Formula  Symmetry  System  Theory  Remark  Result  experiment
W₂YLiO₈  P2/c, #13  -  r2SCAN  -  energy above hull 0.0 meV/atom; cohesive energy 6.45 eV/atom; density 6.73 g/cm³; formation energy with spin-orbit coupling -2.740 eV/atom  density = 6.73 g/cm³ (wolframite type, single crystal)
InI₃O₉  P6₃, #173  at 600 kelvin  r2SCAN  -  median free path (heat carriers) 4.8 nm; median speed (heat carriers) 1.5 km/s; median lifetime (heat carriers) 3.1 ps  -
Ga₂AuMgLa  Imm2, #44  -  r2SCAN  metallic, and in good metals electrons carry most of the heat  bulk over shear modulus 1.93; longitudinal sound speed 4.13 km/s; transverse sound speed 2.29 km/s; mean sound speed 2.55 km/s; Debye temperature 273 K; minimum lattice thermal conductivity 0.63 W/(m K)  -
LiVO₅P  P1̄, #2  -  r²SCAN+U  -  mean field temperature 10 K; Curie Weiss temperature 4.3 K  -
Cr₂AsSe  P6̄m2, #187  -  r2SCAN  -  quadrupole coupling size (As) 7.95 MHz; highest NQR line (As) 3.98 MHz; field gradient Vzz (Se) 2.87 ×10²¹ V/m²; field gradient's asymmetry (Se) 0.00  -
NiFe₂Mn  P3m1, #156  (112̄0) facet, thickness t = 3.7 Å  MACE-MPA-0 (machine-learned potential)  -  surface energy 2.28 J/m2  -
zircon-type VLuO₄  -  v_Lu defect, growth conditions most conducive to defect formation  r²SCAN with HSE06 band edges  further charges may be stable  formation energy with Fermi level at valence band top (charge +3) 4.70 eV; formation energy with Fermi level at valence band top (charge +2) 4.78 eV; formation energy with Fermi level at valence band top (charge +1) 5.36 eV; formation energy with Fermi level at valence band top (charge 0) 6.95 eV; formation energy with Fermi level at valence band top (charge -1) 7.99 eV; formation energy with Fermi level at valence band top (charge -2) 9.76 eV  -
SiB₂O₅  C222₁, #20  nonmagnetic calculation  r²SCAN+rVV10  -  density 2.36 g/cm³; cohesive energy 6.67 eV/atom  -
TlNaK₂As₂  Ibam, #72  -  HSE06  -  computed band gap 0.96 eV  -
CrEuTeO₆  P3̄1c, #163  -  PBEsol+U  -  strongest infrared line 465 cm-1; strongest infrared line's intensity 2264 km/mol; total infrared intensity 6737 km/mol; highest polar longitudinal frequency 711 cm-1  -
BaSrCa5Bi2SiO6  Fmm2  -  r2SCAN  -  shear modulus 33 GPa; Young's modulus 82 GPa  -
C14H6N4O7  P21  -  r²SCAN+rVV10  -  distance to the next valence band 0.00 eV  -
FeUO4  Pca21  -  r²SCAN+U  -  rms displacement at 298 K (Fe, a) 0.072 Å; rms displacement at 298 K (Fe, b) 0.084 Å; rms displacement at 298 K (Fe, c) 0.081 Å; rms displacement at 298 K (U, a) 0.062 Å; rms displacement at 298 K (U, b) 0.057 Å; rms displacement at 298 K (U, c) 0.061 Å  -
Zr4Zn2In5  P2/m  -  r2SCAN  -  elastic constant (C44) 70.4 GPa; elastic constant (C55) 53.5 GPa; elastic constant (C66) 72.2 GPa; elastic constant (C15) -3.2 GPa; elastic constant (C25) 6.0 GPa; elastic constant (C35) 1.1 GPa  -
CaAg2Ge2  P4/nmm  -  r2SCAN  -  unscreened plasma energy of free electrons 5.14 eV; least unscreened plasma energy over polarisations 4.58 eV; lowest plasmon 12.84 eV; plasmonic quality −ε1/ε2 at 633 nm 1.2; sunlight absorbed by an opaque piece 33 %; daylight through a 10 nm film 53 %  -
Ga₂MgSc₃  P4/mmm, #123  -  r2SCAN  -  resistivity times mean free path along worst axis 40.6 ×10⁻¹⁶ Ω m²  -